First-principles data

| Formula | Symmetry | Case | Functional | Remark | Result |
|---|---|---|---|---|---|
| Pt2BaO5 | C2/m | - | DFT (r2SCAN) | - | crystallographic density Dx 9.02 g/cm^3; decomposition energy ΔEd (compound minus competing phases) -36 meV atom⁻¹; cohesive energy per atom 4.81 eV atom⁻¹; D(EF) 0.28 per eV per atom |
| Li4FeSnO6 | C2 | - | r²SCAN+U | - | E_hull 25 meV atom⁻¹; crystallographic density Dx 4.46 g/cm^3; energy of formation including the spin-orbit interaction -1.970 eV atom⁻¹ |
| Cm2PoS2 | P-3m1 | - | r²SCAN+rVV10 | - | E_hull 0.0 meV atom⁻¹; cohesive energy per atom 5.32 eV atom⁻¹; crystallographic density Dx 8.99 g/cm^3; total moment μ_tot 0.00 μB per formula unit; energy of formation including the spin-orbit interaction -1.878 eV atom⁻¹ |
| CuTeSeCl | P21/c | sheet, 2 layers | HSE06+D3 | - | cleavage energy Ecl 0.3 J m⁻² |
| AuTi5Sb3 | P63/mcm | - | DFT (r2SCAN) | - | occupation n_5p per Sb atom 3.8; antimony 5p band centre (filled states only, Fermi level at zero) -3.88 eV |
| YLaSe2 | R3m | - | r²SCAN+rVV10 | - | fraction of daylight transmitted by a 10-nm-thick film 67 %; spectral width of the indefinite-permittivity range 0.00 eV; mean interband ε″ (800–2500 nm) 35 |
| MgB2C2(001) surface | Pnnm | 5.5 Å slab | PBEsol+D3(BJ) | doubtful: it includes the strain energy of another functional's geometry | γ_surf 3.0 J m⁻² |
| lithium tetrabromogallate (LiGaBr4) | P21/c | - | r²SCAN+rVV10 | - | E_hull 0.0 meV atom⁻¹; cohesive energy per atom 2.99 eV atom⁻¹; crystallographic density Dx 3.93 g/cm^3 |
| C10H8ClMnN3O2(100) surface | P-1 | outermost layer 2 H, subsurface H | r²SCAN+rVV10 | - | sphere-integrated magnetic moment of the topmost manganese atoms 4.20 Bohr magnetons |
| SnLi2KF8 | P-1 | - | DFT (r2SCAN) | - | average Bader volume of K 19.7 Å^3; average Bader volume of Li 3.2 Å^3; average Bader volume of Sn 9.2 Å^3; average Bader volume of F 15.7 Å^3 |
| Cu2NiSe3 | Cc | - | DFT (r2SCAN) | - | occupation n_3d per Cu atom 9.6; copper 3d band centre (filled states only, Fermi level at zero) -2.54 eV; occupation n_3d per Ni atom 8.6; nickel 3d band centre (filled states only, Fermi level at zero) -2.38 eV; occupation n_4p per Se atom 4.7; selenium 4p band centre (filled states only, Fermi level at zero) -3.46 eV |
| ZnAg2SiTe4 | I-42m | - | r²SCAN+rVV10 | - | Vzz(Si) 0.24 ×10²¹ V/m²; silicon electric field gradient (EFG) asymmetry parameter 0.00; Vzz(Te) 42.6 ×10²¹ V/m²; tellurium electric field gradient (EFG) asymmetry parameter 0.61 |
| Zn16Sc2Ge | R3m | - | DFT (r2SCAN) | - | average QTAIM charge of Sc 1.52 e; average QTAIM charge of Zn -0.15 e; average QTAIM charge of Ge -0.58 e |
| LaGaOS2 | Pca21 | - | DFT (r2SCAN) | - | u_rms(La) along a at 298 K 0.074 Å; root-mean-square displacement of lanthanum atoms along b at 298 K 0.084 Å; La c-axis RMS displacement at 298 K 0.074 Å; u_rms(Ga) along a at 298 K 0.099 Å; root-mean-square displacement of gallium atoms along b at 298 K 0.084 Å; Ga c-axis RMS displacement at 298 K 0.094 Å |
| Sn2Co4ScGe4 | I-42m | - | DFT (r2SCAN) | - | mean interband ε″ (800–2500 nm) 15 |
| InZnKF6 | P-31c | - | DFT (r2SCAN) | - | band gap Eg neglecting spin-orbit coupling (r2SCAN) 5.06 eV |
| NiTaP | Pnma | - | DFT (r2SCAN) | - | occupation n_5d per Ta atom 4.3; tantalum 5d band centre (filled states only, Fermi level at zero) -3.67 eV; occupation n_3d per Ni atom 8.8; nickel 3d band centre (filled states only, Fermi level at zero) -2.97 eV; occupation n_3p per P atom 3.7; phosphorus 3p band centre (filled states only, Fermi level at zero) -6.16 eV |
| Pt2Sn | I4/mmm | - | DFT (r2SCAN) | - | shear modulus 42 GPa; Young's modulus of elasticity 117 GPa |
| ThTiO4 | I41/a | gap: HSE06, wavelength: 589, thickness: 500 | r²SCAN with independent particles and HSE06's gap, at 589 nm | - | refractive index at 589 nm (for photon energies below the direct gap) 2.15; birefringence Δn at 589 nm for a photon energy below the direct gap 0.075 |
| glassy O-Si (33.3 at.% Si, balance O) | - | lanthanum dopant on a silicon site, site-averaged | hybrid DFT (HSE06) | this method failed its lab check; a learned potential made the glass; HSE06 spreads holes too much in silica | (-/0) CTL above the VBM 2.52 eV; (-/0) CTL below the CBM 4.98 eV |
| ferroelectric orthorhombic hafnium(IV) oxide | - | zirconium dopant on a hafnium site adjacent to interstitial hydrogen | PBE0 | - | (-/+) CTL above the VBM 4.42 eV |
| ordered Ge1.5SnSi0.5N4 | Pm | neutral silicon-on-germanium antisite (site 1 of 3), 28-atom host supercell, chemical potentials taken from the elemental phases | DFT (LDA) | doubtful: it includes the strain energy of another functional's geometry | ΔEf -2.8 eV |
| Cr3Si-type PtTi3 | - | - | DFT (LDA) | without LO-TO splitting | highest optical phonon frequency at Γ 322 1/cm |
| ZrP2S6 | R3 | - | r²SCAN+rVV10 | - | atomic volume 24 Å³ per atom |